With HSE06, we obtain for B₃Ba₃InO₉ in R3̄, rhombohedral a unit cell volume (hexagonal axes) of 1332 Å³, a number of atoms in the cell of 96 and a volume per atom of 13.88 Å³.
With rSCAN, we obtain for HfSnO4 in Cmmm a unit cell volume (12 atoms) of 146.7 Å³.
With r2SCAN, we obtain for Al₂C₄Mo₃Ti₃ in P3m1, trigonal a cell volume of 148.5 Å³, a number of formula units Z of 1 and a volume per atom of 12.37 Å³.
Calculations on Li₄O₆OsRh in C2, monoclinic with r2SCAN yield a cell volume V of 217.0 Å³ and a number of formula units Z of 2.
Calculations on Cs4Mn3SnBr12 in Im-3m with r2SCAN+U+rVV10 yield a volume of the conventional unit cell (Z = 2) of 1314 Å³.
Calculations on LaAlF6 in Fm-3m with r2SCAN yield a unit cell volume (Z = 4) of 567.7 Å³.
Calculations on BaOSeZn in Cmcm, orthorhombic with HSEsol yield a conventional cell volume of 322.9 Å³, a number of atoms in the cell of 16 and a volume per atom of 20.18 Å³.
Calculations on Al₂Pd₂Sm in P4/nmm, tetragonal with r2SCAN yield a unit cell volume (Z = 2) of 188.1 Å³.
With r2SCAN, we obtain for CNSe₂Y₄ in P2/m, monoclinic a conventional cell volume (8 atoms) of 155.8 Å³.
With r2SCAN+rVV10+SOC, we obtain for C₃Nb₃TaV₂ in P3m1, trigonal a conventional cell volume (Z = 1) of 116.2 Å³ and a volume per atom of 12.92 Å³.
With PET-MAD-S 1.6 (machine-learned potential), we obtain for zinc oxide in F4̄3m, cubic a conventional cell volume of 94.31 Å³ and a number of formula units Z of 4.
Calculations on Fe₁₂Th in I4/mmm, tetragonal with r2SCAN yield a conventional cell volume (26 atoms) of 350.2 Å³ and a volume per atom of 13.47 Å³.